{"formula": "CrV2S6", "sg": "P2/c", "case": "at 600 K", "xc": "r2SCAN+rVV10", "lattice thermal conductivity (a) [W/(m K)]": 1.8, "lattice thermal conductivity (b) [W/(m K)]": 3.5, "lattice thermal conductivity (c) [W/(m K)]": 2.0}
{"formula": "MnB2O4", "sg": "C2/c", "case": "at 300 kelvin", "xc": "r2SCAN+U", "lattice thermal conductivity [W/(m K)]": 10, "isotopically pure lattice thermal conductivity [W/(m K)]": 11, "lattice thermal conductivity in 100 nm grains [W/(m K)]": 7.6, "lattice thermal diffusivity [mm²/s]": 3.8, "isochoric heat capacity [MJ/(m³ K)]": 2.73, "heat capacity weighted anharmonic linewidth percent of frequency": 1.3}
{"formula": "NdTaO4", "sg": "C2/c", "case": "at 300 K", "xc": "r²SCAN", "lattice thermal conductivity (a) [W/(m K)]": 4.8, "lattice thermal conductivity (b) [W/(m K)]": 3.5, "lattice thermal conductivity (c) [W/(m K)]": 5.2}
{"formula": "Sr2Bi2O2Te3", "sg": "C2/m", "case": "at 300 kelvin", "xc": "r2SCAN+rVV10", "lattice thermal conductivity [W/(m K)]": 1.6, "isotopically pure lattice thermal conductivity [W/(m K)]": 1.6, "lattice thermal conductivity in 100 nm grains [W/(m K)]": 1.3, "lattice thermal diffusivity [mm²/s]": 1.1, "isochoric heat capacity [MJ/(m³ K)]": 1.39, "heat capacity weighted anharmonic linewidth percent of frequency": 1.9}
{"formula": "CaSeO3", "sg": "Pnma", "case": "at 300 K", "xc": "r²SCAN", "lattice thermal conductivity (a) [W/(m K)]": 4.5, "lattice thermal conductivity (b) [W/(m K)]": 5.3, "lattice thermal conductivity (c) [W/(m K)]": 5.0}
{"formula": "NiMn4O8", "sg": "C2/m", "case": "at 300 K", "xc": "r2SCAN+U", "lattice thermal conductivity (a) [W/(m K)]": 6.4, "lattice thermal conductivity (b) [W/(m K)]": 25, "lattice thermal conductivity (c) [W/(m K)]": 9.3}
{"formula": "Cu2F5", "sg": "C2/c", "case": "at 300 K", "xc": "r²SCAN", "lattice thermal conductivity (a) [W/(m K)]": 3.6, "lattice thermal conductivity (b) [W/(m K)]": 5.0, "lattice thermal conductivity (c) [W/(m K)]": 7.0}
{"formula": "chalcopyrite BeSiN2", "sg": "I-42d", "case": "at 600 kelvin", "xc": "r²SCAN", "lattice thermal conductivity (a) [W/(m K)]": 64, "lattice thermal conductivity (b) [W/(m K)]": 64, "lattice thermal conductivity (c) [W/(m K)]": 78}
{"formula": "BaSrMgAs2", "sg": "Cmc2_1", "case": "at 300 kelvin", "xc": "r2SCAN+rVV10", "lattice thermal conductivity [W/(m K)]": 2.1, "isotopically pure lattice thermal conductivity [W/(m K)]": 2.1, "lattice thermal conductivity in 100 nm grains [W/(m K)]": 1.4, "lattice thermal diffusivity [mm²/s]": 1.6, "isochoric heat capacity [MJ/(m³ K)]": 1.31, "heat capacity weighted anharmonic linewidth percent of frequency": 1.7}
{"formula": "Ca3BiO3Cl3", "sg": "Pnma", "case": "at 300 kelvin", "xc": "r²SCAN", "lattice thermal conductivity (a) [W/(m K)]": 0.71, "lattice thermal conductivity (b) [W/(m K)]": 0.93, "lattice thermal conductivity (c) [W/(m K)]": 0.43}
{"formula": "ordered MgTe0.8S0.2", "sg": "I-4m2", "case": "at 300 kelvin", "xc": "r2SCAN+rVV10", "lattice thermal conductivity (a) [W/(m K)]": 8.6, "lattice thermal conductivity (b) [W/(m K)]": 8.6, "lattice thermal conductivity (c) [W/(m K)]": 5.6}
{"formula": "Mn3CrO8", "sg": "P6_3mc", "case": "at 600 kelvin", "xc": "r2SCAN+U", "lattice thermal conductivity (a) [W/(m K)]": 9.6, "lattice thermal conductivity (b) [W/(m K)]": 9.6, "lattice thermal conductivity (c) [W/(m K)]": 8.4}